At the PET-OMat-S (machine-learned potential) level, CsLiSe in P42/mmc shows a volume of the unit cell (6 atoms) of 236.9 Å³.
At the HSE level, L12 Co₃Pt shows a unit-cell volume of 50.90 Å³, a number of atoms in the cell of 4 and a volume per atom of 12.73 Å³.
According to vdW-DF-C09, GeS in P63mc has a conventional cell volume (Z = 2) of 99.69 Å³.
According to GGA-PBEsol, SrAu₂Si₂ in No. 139 has a cell volume V of 193.8 Å³ and a number of formula units Z of 2.
According to MACE-MPA-0 (machine-learned potential), MgY2Au in P4/mmm has a conventional cell volume of 101.4 Å³ and a number of atoms in the cell of 4.
According to PET-OMAD-S (machine-learned potential), Ga3AlN4 in P3m1 has a unit cell volume of 89.25 Å³ and a number of atoms in the cell of 8.
At the r2SCAN+U+rVV10 level, Cr₂GeO₅ in No. 2 shows a cell volume V (Z = 4) of 334.4 Å³ and a volume per atom of 10.45 Å³.
At the GGA-PBEsol level, InBiSe2 in R3m shows a cell volume V (hexagonal axes) of 339.0 Å³, a number of formula units Z of 3 and a volume per atom of 28.25 Å³.